We ran DFT (r2SCAN) on Al3 Co2 Mn1 (space group P4/mmm, #123) and found that its S_vib at 50 K is 3.6 J/(mol K), its S_vib at 100 K is 24.0 J/(mol K), its S_vib at 200 K is 81.6 J/(mol K), its S_vib at 298 K is 129.6 J/(mol K), its S_vib at 600 K is 226.2 J/(mol K) and its S_vib at 1000 K is 301.2 J/(mol K).